- amorphous Ta2O5-La2O3-Nb2O5 (molar ratio 50:25:25): r²SCAN+rVV10 (remark: a learned potential made the glass) Cahill-Pohl minimum thermal conductivity at 300 K 0.75 W/(m K), high-temperature k_min from the Cahill model 0.80 W/(m K), longitudinal sound velocity 4.15 km s⁻¹, transverse sound velocity 2.20 km s⁻¹
- amorphous In2O3-SnO2-SiO2 (molar ratio 22:41.5:36.6): r²SCAN+rVV10 (remark: a learned potential made the glass) Cahill-Pohl minimum thermal conductivity at 300 K 0.92 W/(m K), high-temperature k_min from the Cahill model 1.0 W/(m K), longitudinal sound velocity 5.03 km s⁻¹, transverse sound velocity 2.64 km s⁻¹
- amorphous Si82Ge10Ca8 oxide: r²SCAN+rVV10 (remark: a learned potential made the glass; the cells have voids) Cahill-Pohl minimum thermal conductivity at 300 K 0.98 W/(m K), high-temperature k_min from the Cahill model 1.1 W/(m K), longitudinal sound velocity 5.43 km s⁻¹, transverse sound velocity 3.31 km s⁻¹
- amorphous Ge38As31Te31: r²SCAN+rVV10 (remark: a learned potential made the glass; its conductivities tend to be high) Cahill-Pohl minimum thermal conductivity at 300 K 0.34 W/(m K), high-temperature k_min from the Cahill model 0.35 W/(m K), longitudinal sound velocity 2.79 km s⁻¹, transverse sound velocity 1.54 km s⁻¹
- amorphous Ta2O5-Ga2O3-TiO2-Nb2O5 (molar ratio 50:16.4:27.6:6): r²SCAN+rVV10 (remark: a learned potential made the glass) Cahill-Pohl minimum thermal conductivity at 300 K 0.84 W/(m K), high-temperature k_min from the Cahill model 0.92 W/(m K), longitudinal sound velocity 4.41 km s⁻¹, transverse sound velocity 2.42 km s⁻¹
- amorphous Ta2O5-PbO (molar ratio 40.8:59.2): r²SCAN+rVV10 (remark: a learned potential made the glass) Cahill-Pohl minimum thermal conductivity at 300 K 0.52 W/(m K), high-temperature k_min from the Cahill model 0.54 W/(m K), longitudinal sound velocity 2.97 km s⁻¹, transverse sound velocity 1.58 km s⁻¹
- amorphous Zn42Ge30Si20In8 oxide: r²SCAN+rVV10 (remark: a learned potential made the glass) Cahill-Pohl minimum thermal conductivity at 300 K 0.90 W/(m K), high-temperature k_min from the Cahill model 0.99 W/(m K), longitudinal sound velocity 4.78 km s⁻¹, transverse sound velocity 2.51 km s⁻¹
- amorphous ZrO2-Sc2O3-Ta2O5-MgO (molar ratio 59.2:19.1:12.5:9.2): r²SCAN+rVV10 (remark: a learned potential made the glass) Cahill-Pohl minimum thermal conductivity at 300 K 1.1 W/(m K), high-temperature k_min from the Cahill model 1.3 W/(m K), longitudinal sound velocity 5.87 km s⁻¹, transverse sound velocity 3.07 km s⁻¹
- amorphous Sb12Ge7Se81: r²SCAN+rVV10 (remark: a learned potential made the glass; its conductivities tend to be high) Cahill-Pohl minimum thermal conductivity at 300 K 0.24 W/(m K), high-temperature k_min from the Cahill model 0.25 W/(m K), longitudinal sound velocity 2.10 km s⁻¹, transverse sound velocity 1.12 km s⁻¹
- amorphous Si69Al31 oxynitride with 50% N: r²SCAN+rVV10 (remark: a learned potential made the glass) Cahill-Pohl minimum thermal conductivity at 300 K 1.5 W/(m K), high-temperature k_min from the Cahill model 2.0 W/(m K), longitudinal sound velocity 8.63 km s⁻¹, transverse sound velocity 4.91 km s⁻¹
- amorphous Ta2O5-HfO2-Al2O3 (molar ratio 39.1:43.8:17.2): r²SCAN+rVV10 (remark: a learned potential made the glass) Cahill-Pohl minimum thermal conductivity at 300 K 0.90 W/(m K), high-temperature k_min from the Cahill model 1.0 W/(m K), longitudinal sound velocity 4.71 km s⁻¹, transverse sound velocity 2.54 km s⁻¹
- amorphous Ge28As27Te26S19: r²SCAN+rVV10 (remark: a learned potential made the glass; its conductivities tend to be high) Cahill-Pohl minimum thermal conductivity at 300 K 0.33 W/(m K), high-temperature k_min from the Cahill model 0.34 W/(m K), longitudinal sound velocity 2.68 km s⁻¹, transverse sound velocity 1.50 km s⁻¹
- amorphous Ta2O5-WO3-GeO2 (molar ratio 38.9:34.7:26.4): r²SCAN+rVV10 (remark: a learned potential made the glass) Cahill-Pohl minimum thermal conductivity at 300 K 0.67 W/(m K), high-temperature k_min from the Cahill model 0.71 W/(m K), longitudinal sound velocity 3.63 km s⁻¹, transverse sound velocity 2.04 km s⁻¹
- amorphous Ge16Sn12Se72: r²SCAN+rVV10 (remark: a learned potential made the glass; its conductivities tend to be high) Cahill-Pohl minimum thermal conductivity at 300 K 0.25 W/(m K), high-temperature k_min from the Cahill model 0.26 W/(m K), longitudinal sound velocity 2.20 km s⁻¹, transverse sound velocity 1.19 km s⁻¹
- amorphous Ta2O5-Al2O3 (molar ratio 83:17): r²SCAN+rVV10 (remark: a learned potential made the glass) Cahill-Pohl minimum thermal conductivity at 300 K 0.76 W/(m K), high-temperature k_min from the Cahill model 0.81 W/(m K), longitudinal sound velocity 3.95 km s⁻¹, transverse sound velocity 2.22 km s⁻¹
- amorphous Zr0.84Hf0.1La0.06O1.74N0.15: r²SCAN+rVV10 (remark: a learned potential made the glass) Cahill-Pohl minimum thermal conductivity at 300 K 0.99 W/(m K), high-temperature k_min from the Cahill model 1.1 W/(m K), longitudinal sound velocity 5.53 km s⁻¹, transverse sound velocity 2.84 km s⁻¹